First-principles data

Calculations on PdBa₄H₂F₆ [I4/mmm, #139] with r2SCAN+rVV10 yield a cell volume V (26 atoms) of 490.1 Å³.
With r2SCAN+rVV10, we obtain for TlCl [Cmcm, #63] a cell volume V of 234.9 Å³, a number of formula units Z of 4 and a volume per atom of 29.36 Å³.
Calculations on GaRuMg [Pmmm, #47] with r²SCAN yield a cell volume V of 54.14 Å³, a number of formula units Z of 1 and a volume per atom of 18.05 Å³.
Calculations on AlGa₆N₃As₄ [Imm2, #44] with PBEsol yield a cell volume V (Z = 2) of 480.5 Å³ and a volume per atom of 17.16 Å³.